Calculated properties

- BiCu₂O₂(PO₄) in Pnma: r2SCAN meta-GGA bulk modulus divided by modulus of rigidity 2.33, P-wave velocity VP 5.16 km s⁻¹, sound velocity vT (shear mode) 2.70 km s⁻¹, average sound velocity 3.02 km s⁻¹, T_Debye 393 K, lower limit of lattice thermal conductivity 1.1 W/m·K
- CuZrTiSe₄ in Imma: r2SCAN meta-GGA bulk modulus divided by modulus of rigidity 2.50, P-wave velocity VP 4.53 km s⁻¹, sound velocity vT (shear mode) 2.31 km s⁻¹, average sound velocity 2.59 km s⁻¹, T_Debye 275 K, lower limit of lattice thermal conductivity 0.65 W/m·K
- Sc2CrIr5B2 in P4/mbm: r2SCAN meta-GGA (remark: metallic, and in good metals electrons carry most of the heat) bulk modulus divided by modulus of rigidity 2.13, P-wave velocity VP 5.34 km s⁻¹, sound velocity vT (shear mode) 2.87 km s⁻¹, average sound velocity 3.20 km s⁻¹, T_Debye 402 K, lower limit of lattice thermal conductivity 1.1 W/m·K
- Ta₂Nb₃Mo₃ in Immm: r2SCAN meta-GGA (remark: metallic, and in good metals electrons carry most of the heat) bulk modulus divided by modulus of rigidity 3.22, P-wave velocity VP 5.17 km s⁻¹, sound velocity vT (shear mode) 2.42 km s⁻¹, average sound velocity 2.73 km s⁻¹, T_Debye 316 K, lower limit of lattice thermal conductivity 0.84 W/m·K
- C₂₀H₁₈N₂O₆ in P1̄: r2SCAN+rVV10 bulk modulus divided by modulus of rigidity 2.00, P-wave velocity VP 3.93 km s⁻¹, sound velocity vT (shear mode) 2.15 km s⁻¹, average sound velocity 2.40 km s⁻¹, T_Debye 345 K, lower limit of lattice thermal conductivity 1.1 W/m·K
- CsSmSiS₄ in P2₁2₁2₁: r2SCAN+rVV10 bulk modulus divided by modulus of rigidity 1.86, P-wave velocity VP 3.44 km s⁻¹, sound velocity vT (shear mode) 1.93 km s⁻¹, average sound velocity 2.14 km s⁻¹, T_Debye 213 K, lower limit of lattice thermal conductivity 0.45 W/m·K
- CuAg₇ in P4/mmm: r2SCAN meta-GGA (remark: metallic, and in good metals electrons carry most of the heat) bulk modulus divided by modulus of rigidity 3.58, P-wave velocity VP 3.81 km s⁻¹, sound velocity vT (shear mode) 1.72 km s⁻¹, average sound velocity 1.94 km s⁻¹, T_Debye 226 K, lower limit of lattice thermal conductivity 0.62 W/m·K
- Ti₅MoCo₄ in P4/mmm: r2SCAN meta-GGA (remark: metallic, and in good metals electrons carry most of the heat) bulk modulus divided by modulus of rigidity 2.40, P-wave velocity VP 6.06 km s⁻¹, sound velocity vT (shear mode) 3.14 km s⁻¹, average sound velocity 3.51 km s⁻¹, T_Debye 435 K, lower limit of lattice thermal conductivity 1.2 W/m·K
- Ca6RuN5 in Cmcm: r2SCAN meta-GGA bulk modulus divided by modulus of rigidity 3.33, P-wave velocity VP 5.93 km s⁻¹, sound velocity vT (shear mode) 2.75 km s⁻¹, average sound velocity 3.09 km s⁻¹, T_Debye 355 K, lower limit of lattice thermal conductivity 0.94 W/m·K
- Y₂Pt₅Ga₄ in Fmmm: r2SCAN meta-GGA (remark: metallic, and in good metals electrons carry most of the heat) bulk modulus divided by modulus of rigidity 2.69, P-wave velocity VP 4.27 km s⁻¹, sound velocity vT (shear mode) 2.13 km s⁻¹, average sound velocity 2.39 km s⁻¹, T_Debye 269 K, lower limit of lattice thermal conductivity 0.68 W/m·K
- MgTi₃Co₄ in R3̄m: r2SCAN meta-GGA (remark: metallic, and in good metals electrons carry most of the heat) bulk modulus divided by modulus of rigidity 1.59, P-wave velocity VP 6.49 km s⁻¹, sound velocity vT (shear mode) 3.79 km s⁻¹, average sound velocity 4.21 km s⁻¹, T_Debye 530 K, lower limit of lattice thermal conductivity 1.4 W/m·K
- CrB-type YCo in Cmcm: r2SCAN meta-GGA (remark: metallic, and in good metals electrons carry most of the heat) bulk modulus divided by modulus of rigidity 2.27, P-wave velocity VP 4.33 km s⁻¹, sound velocity vT (shear mode) 2.28 km s⁻¹, average sound velocity 2.55 km s⁻¹, T_Debye 276 K, lower limit of lattice thermal conductivity 0.65 W/m·K
- Sc₃HfZr₄N₈ in R3̄m: r2SCAN meta-GGA (remark: metallic, and in good metals electrons carry most of the heat) bulk modulus divided by modulus of rigidity 1.39, P-wave velocity VP 8.29 km s⁻¹, sound velocity vT (shear mode) 5.02 km s⁻¹, average sound velocity 5.55 km s⁻¹, T_Debye 727 K, lower limit of lattice thermal conductivity 2.0 W/m·K
- Ti₆VSb₂ in P6̄2m: r2SCAN meta-GGA (remark: metallic, and in good metals electrons carry most of the heat) bulk modulus divided by modulus of rigidity 2.50, P-wave velocity VP 5.41 km s⁻¹, sound velocity vT (shear mode) 2.76 km s⁻¹, average sound velocity 3.09 km s⁻¹, T_Debye 352 K, lower limit of lattice thermal conductivity 0.89 W/m·K
- Cs₂Se₃ in Cmc2₁: r2SCAN+rVV10 bulk modulus divided by modulus of rigidity 1.92, P-wave velocity VP 2.34 km s⁻¹, sound velocity vT (shear mode) 1.30 km s⁻¹, average sound velocity 1.45 km s⁻¹, T_Debye 129 K, lower limit of lattice thermal conductivity 0.25 W/m·K
- C₆H₅IN₂O₂ in P1̄: r2SCAN+rVV10 bulk modulus divided by modulus of rigidity 2.03, P-wave velocity VP 3.34 km s⁻¹, sound velocity vT (shear mode) 1.82 km s⁻¹, average sound velocity 2.03 km s⁻¹, T_Debye 268 K, lower limit of lattice thermal conductivity 0.76 W/m·K
- ordered Sr₂.₅Ca₀.₅Mg₂ in P4/mmm: r2SCAN meta-GGA (remark: metallic, and in good metals electrons carry most of the heat) bulk modulus divided by modulus of rigidity 1.58, P-wave velocity VP 3.79 km s⁻¹, sound velocity vT (shear mode) 2.22 km s⁻¹, average sound velocity 2.46 km s⁻¹, T_Debye 215 K, lower limit of lattice thermal conductivity 0.39 W/m·K
- MnScInS₄ in Imma: r2SCAN meta-GGA bulk modulus divided by modulus of rigidity 2.76, P-wave velocity VP 5.51 km s⁻¹, sound velocity vT (shear mode) 2.72 km s⁻¹, average sound velocity 3.06 km s⁻¹, T_Debye 326 K, lower limit of lattice thermal conductivity 0.78 W/m·K
- Ir₃ZnAl₂ in P4/mmm: r2SCAN meta-GGA (remark: metallic, and in good metals electrons carry most of the heat) bulk modulus divided by modulus of rigidity 1.87, P-wave velocity VP 5.41 km s⁻¹, sound velocity vT (shear mode) 3.02 km s⁻¹, average sound velocity 3.37 km s⁻¹, T_Debye 422 K, lower limit of lattice thermal conductivity 1.1 W/m·K
- La5RhSe4 in I4/mmm: r2SCAN+rVV10 (remark: metallic, and in good metals electrons carry most of the heat) bulk modulus divided by modulus of rigidity 2.10, P-wave velocity VP 4.21 km s⁻¹, sound velocity vT (shear mode) 2.27 km s⁻¹, average sound velocity 2.54 km s⁻¹, T_Debye 249 K, lower limit of lattice thermal conductivity 0.53 W/m·K
- CaFeNiGe₂ in I4̄m2: r2SCAN meta-GGA (remark: metallic, and in good metals electrons carry most of the heat) bulk modulus divided by modulus of rigidity 1.84, P-wave velocity VP 5.14 km s⁻¹, sound velocity vT (shear mode) 2.88 km s⁻¹, average sound velocity 3.21 km s⁻¹, T_Debye 372 K, lower limit of lattice thermal conductivity 0.92 W/m·K
- Ti₄Nb₃Al in P4/mmm: r2SCAN meta-GGA (remark: metallic, and in good metals electrons carry most of the heat) bulk modulus divided by modulus of rigidity 3.14, P-wave velocity VP 5.35 km s⁻¹, sound velocity vT (shear mode) 2.53 km s⁻¹, average sound velocity 2.85 km s⁻¹, T_Debye 328 K, lower limit of lattice thermal conductivity 0.87 W/m·K
- CuP₁₅ in P1̄: r2SCAN+rVV10 bulk modulus divided by modulus of rigidity 1.20, P-wave velocity VP 4.74 km s⁻¹, sound velocity vT (shear mode) 2.98 km s⁻¹, average sound velocity 3.28 km s⁻¹, T_Debye 362 K, lower limit of lattice thermal conductivity 0.82 W/m·K
- Pd₂Se in C2/c: r2SCAN meta-GGA (remark: metallic, and in good metals electrons carry most of the heat) bulk modulus divided by modulus of rigidity 4.67, P-wave velocity VP 4.15 km s⁻¹, sound velocity vT (shear mode) 1.69 km s⁻¹, average sound velocity 1.91 km s⁻¹, T_Debye 224 K, lower limit of lattice thermal conductivity 0.65 W/m·K
- Zn₂Ga₂O₅ in R3m: r2SCAN meta-GGA bulk modulus divided by modulus of rigidity 3.47, P-wave velocity VP 6.55 km s⁻¹, sound velocity vT (shear mode) 2.99 km s⁻¹, average sound velocity 3.37 km s⁻¹, T_Debye 453 K, lower limit of lattice thermal conductivity 1.4 W/m·K
- InGa₅Al in P4/mmm: r2SCAN meta-GGA (remark: metallic, and in good metals electrons carry most of the heat) bulk modulus divided by modulus of rigidity 5.28, P-wave velocity VP 3.34 km s⁻¹, sound velocity vT (shear mode) 1.30 km s⁻¹, average sound velocity 1.47 km s⁻¹, T_Debye 162 K, lower limit of lattice thermal conductivity 0.45 W/m·K
- HgH₄TeO₆ in Pna2₁: r2SCAN+rVV10 bulk modulus divided by modulus of rigidity 2.13, P-wave velocity VP 3.80 km s⁻¹, sound velocity vT (shear mode) 2.04 km s⁻¹, average sound velocity 2.28 km s⁻¹, T_Debye 310 K, lower limit of lattice thermal conductivity 0.91 W/m·K
- La5GaSe8 in I-4: r2SCAN+rVV10 bulk modulus divided by modulus of rigidity 2.09, P-wave velocity VP 4.07 km s⁻¹, sound velocity vT (shear mode) 2.20 km s⁻¹, average sound velocity 2.46 km s⁻¹, T_Debye 245 K, lower limit of lattice thermal conductivity 0.53 W/m·K
- Ti₂CrGe₆ in C222: r2SCAN meta-GGA (remark: metallic, and in good metals electrons carry most of the heat) bulk modulus divided by modulus of rigidity 1.18, P-wave velocity VP 5.76 km s⁻¹, sound velocity vT (shear mode) 3.64 km s⁻¹, average sound velocity 4.00 km s⁻¹, T_Debye 478 K, lower limit of lattice thermal conductivity 1.2 W/m·K
- RbNaPtP₂ in Cmcm: r2SCAN meta-GGA bulk modulus divided by modulus of rigidity 1.86, P-wave velocity VP 3.26 km s⁻¹, sound velocity vT (shear mode) 1.82 km s⁻¹, average sound velocity 2.03 km s⁻¹, T_Debye 209 K, lower limit of lattice thermal conductivity 0.46 W/m·K
- Y₂Ir₄AlSi₃ in P4̄m2: r2SCAN meta-GGA (remark: metallic, and in good metals electrons carry most of the heat) bulk modulus divided by modulus of rigidity 3.24, P-wave velocity VP 5.01 km s⁻¹, sound velocity vT (shear mode) 2.34 km s⁻¹, average sound velocity 2.64 km s⁻¹, T_Debye 307 K, lower limit of lattice thermal conductivity 0.82 W/m·K
- Pd₅CuAg₄ in P4/mmm: r2SCAN meta-GGA (remark: metallic, and in good metals electrons carry most of the heat) bulk modulus divided by modulus of rigidity 3.29, P-wave velocity VP 4.30 km s⁻¹, sound velocity vT (shear mode) 2.00 km s⁻¹, average sound velocity 2.25 km s⁻¹, T_Debye 269 K, lower limit of lattice thermal conductivity 0.74 W/m·K